| Compound | Method | Remark | Electron barrier [eV] | Hole barrier [eV] |
|---|---|---|---|---|
| OsAl₂(110) with an Ag(110) overlayer, coincidence cell 3 | r²SCAN+rVV10 with HSE06 band edges | this method failed a lab check: a barrier's change between two metals on one substrate | 1.08 | -0.0456 |
| Ni2In3 on Si(001) | r²SCAN with HSE06 band edges | this method failed its lab check | 0.59 | 0.53 |
| MgH₂(110) with a Mg(101̄1) overlayer | r²SCAN+rVV10 with HSE06 band edges | this method failed a lab check: a barrier's change between two metals on one substrate | 1.29 | 3.59 |
| CrB/AlGaN₂(0001̄) Schottky junction | r²SCAN with HSE06 band edges | this method failed its lab check | 1.22 | 2.96 |